- actinium(III) chloride [P6_3/m, #176], O(Cl): HSE06 hybrid DFT E(+/2+) - E_VBM 0.04 eV, E_CBM - E(+/2+) 6.33 eV, E(0/+) - E_VBM 1.68 eV, E_CBM - E(0/+) 4.69 eV, E(-/0) - E_VBM 1.70 eV, E_CBM - E(-/0) 4.67 eV
- O-Te glass (33.3 at.% Te, balance O), Na(i), site-averaged: r2SCAN meta-GGA (remark: the same calculation in HSE06 failed its lab check; a learned potential made the glass) E(0/+) - E_VBM 2.52 eV
- TlPt2Se3 [P-3m1, #164], N(Se): r2SCAN with HSE06 band edges E(-/0) - E_VBM 0.79 eV, E_CBM - E(-/0) 0.20 eV
- lanthanum orthoarsenate [I4_1/a, #88], N(O): r2SCAN with HSE06 band edges E(2+/3+) - E_VBM 1.26 eV, E_CBM - E(2+/3+) 5.02 eV, E(-/0) - E_VBM 2.77 eV, E_CBM - E(-/0) 3.51 eV
- tetradymite-type Sb2Te2Se, H(i): r2SCAN+rVV10 with HSE06 band edges E(0/+) - E_VBM 0.34 eV, E_CBM - E(0/+) 0.00 eV
- chalcopyrite cadmium tin diarsenide, Al(Sn): r2SCAN+rVV10 with HSE06 band edges E(-/0) - E_VBM 0.02 eV, E_CBM - E(-/0) 0.25 eV
- barium copper sulfide fluoride [P4/nmm, #129], Ba(Cu): HSE06 hybrid DFT E(0/+) - E_VBM 2.28 eV, E_CBM - E(0/+) 0.48 eV, E(-/0) - E_VBM 2.49 eV, E_CBM - E(-/0) 0.28 eV
- Cu2CdGeTe2Se2 [C2, #5], In(Cd): r2SCAN+rVV10 with HSE06 band edges E(0/+) - E_VBM 0.78 eV, E_CBM - E(0/+) 0.01 eV
- Al4GeO8 [C2/m, #12], Va(Ge): r2SCAN with HSE06 band edges (remark: further charges may be stable) E(+/2+) - E_VBM 0.46 eV, E_CBM - E(+/2+) 5.49 eV, E(-/+) - E_VBM 1.89 eV, E_CBM - E(-/+) 4.06 eV, E(2-/-) - E_VBM 2.28 eV, E_CBM - E(2-/-) 3.67 eV
- wurtzite zinc monoselenide, Br(Se): HSE06 hybrid DFT E(0/+) - E_VBM 2.43 eV, E_CBM - E(0/+) 0.02 eV
- BiMg2O2(PO4) [Pnma, #62], Va(Mg), 4c (0.41, 0.25, 0.8): HSE06 hybrid DFT (remark: further charges may be stable) E(+/2+) - E_VBM 0.96 eV, E_CBM - E(+/2+) 4.13 eV, E(2-/+) - E_VBM 1.34 eV, E_CBM - E(2-/+) 3.74 eV
- β-gallium monoselenide [P6_3/mmc, #194], Va(Se): HSE06 hybrid DFT E(-/0) - E_VBM 1.24 eV, E_CBM - E(-/0) 0.64 eV, E(2-/-) - E_VBM 1.62 eV, E_CBM - E(2-/-) 0.26 eV
- Al2BiSb [I-42d], interstitial Bi: r2SCAN+rVV10 with HSE06 band edges (remark: further charges may be stable) E(-/0) - E_VBM 0.73 eV, E_CBM - E(-/0) 0.53 eV
- KSb [P21/c], interstitial H: r2SCAN+rVV10 with HSE06 band edges E(-/+) - E_VBM 0.72 eV, E_CBM - E(-/+) 0.51 eV
- AgGaP2Se6 [P-31c, #163], Sb(Se): HSE06 hybrid DFT E(0/+) - E_VBM 0.22 eV, E_CBM - E(0/+) 1.14 eV, E(-/0) - E_VBM 1.08 eV, E_CBM - E(-/0) 0.28 eV
- Er2Ge2O7 [P41212], interstitial Ge: r2SCAN with HSE06 band edges (remark: further charges may be stable; 4f levels left out) E(2+/4+) - E_VBM 2.45 eV, E_CBM - E(2+/4+) 3.32 eV, E(0/2+) - E_VBM 3.77 eV, E_CBM - E(0/2+) 2.00 eV
- Ti2Ru3As2 [R3m, #160], Se(As), site at 0 0 0.74, multiplicity 3, Wyckoff letter a: DD-RSH-CAM (remark: further charges may be stable) E(0/+) - E_VBM 0.57 eV, E_CBM - E(0/+) 0.00 eV
- K2NiF4-type distrontium stannate [I4/mmm, #139], Sn(Sr): HSE06 hybrid DFT (remark: further charges may be stable) E(0/2+) - E_VBM 2.26 eV, E_CBM - E(0/2+) 2.24 eV
- rock-salt CaSe [Fm-3m], As on Se's site: HSE06 hybrid DFT E(0/+) - E_VBM 0.33 eV, E_CBM - E(0/+) 2.63 eV, E(-/0) - E_VBM 1.07 eV, E_CBM - E(-/0) 1.89 eV
- Pb3ZrTi2O9 [Cm, #8], Ti(Zr): DD-RSH-CAM E(0/4+) - E_VBM 0.47 eV, E_CBM - E(0/4+) 3.53 eV, E(-/0) - E_VBM 3.61 eV, E_CBM - E(-/0) 0.39 eV
- In6TeO12 [R-3, #148], Gd(In): HSE06 hybrid DFT (remark: 4f levels left out) E(+/2+) - E_VBM 0.23 eV, E_CBM - E(+/2+) 2.64 eV, E(0/+) - E_VBM 0.38 eV, E_CBM - E(0/+) 2.49 eV
- Au3ScO6 [P-1, #2], Hf(Sc): HSE06 hybrid DFT (remark: further charges may be stable) E(0/+) - E_VBM 1.96 eV, E_CBM - E(0/+) 0.58 eV
- indium gallium zinc oxide [P2/m, #10], N(O)–F(i) complex, ordered alloy: PBE0 (remark: N_O–F_i(+1) can rearrange into a lower defect; the host may rearrange around N_O–F_i(+1); N_O–F_i(0) can rearrange into a lower defect; the host may rearrange around N_O–F_i(0); N_O–F_i can rearrange into a lower defect) E(0/+) - E_VBM 2.23 eV
- Bi4Cu4S9 [Pnma], Cl on S's site, site 4c at 0.03 0.25 0.88: HSE06 hybrid DFT E(-/+) - E_VBM 1.32 eV, E_CBM - E(-/+) 0.22 eV
- MgTiIrAl [F-43m, #216], Ge(Al): r2SCAN with HSE06 band edges E(0/+) - E_VBM 1.61 eV, E_CBM - E(0/+) 0.01 eV
- SrY2S4 [Cmcm, #63], F(S), 4c (0, 0.45, 0.25): HSE06 hybrid DFT E(0/+) - E_VBM 2.22 eV, E_CBM - E(0/+) 0.02 eV
- C17H15N3O4S [P-1, #2], Cl(O), 2i position, fractional coordinates 0.48, 0.56, 0.74: r2SCAN+rVV10 with HSE06 band edges E(0/+) - E_VBM 0.51 eV, E_CBM - E(0/+) 2.42 eV, E(-/0) - E_VBM 2.56 eV
- ZrSi2O6 [C2/c, #15], Si(Zr): r2SCAN with HSE06 band edges (remark: further charges may be stable) E(0/+) - E_VBM 1.27 eV, E_CBM - E(0/+) 5.52 eV
- BaGaF5 [P212121], interstitial Ga: DD-RSH-CAM (remark: further charges may be stable) E(+/3+) - E_VBM 7.74 eV, E_CBM - E(+/3+) 4.71 eV
- Ta3SBr7 [Cm, #8], H(i): HSE06 hybrid DFT E(0/+) - E_VBM 0.40 eV, E_CBM - E(0/+) 1.18 eV, E(-/0) - E_VBM 1.31 eV, E_CBM - E(-/0) 0.28 eV
- Sr2SnS4 [Ama2, #40], Sn(S), 8c (0.05, 0.27, 0.16): r2SCAN+rVV10 with HSE06 band edges E(2+/3+) - E_VBM 0.57 eV, E_CBM - E(2+/3+) 3.04 eV, E(0/2+) - E_VBM 2.16 eV, E_CBM - E(0/2+) 1.45 eV, E(-/0) - E_VBM 2.50 eV, E_CBM - E(-/0) 1.10 eV
- baddeleyite-type hafnium(IV) oxide, Y(Hf)–Li(i) complex: HSE06 hybrid DFT E(0/+) - E_VBM 0.28 eV, E_CBM - E(0/+) 5.40 eV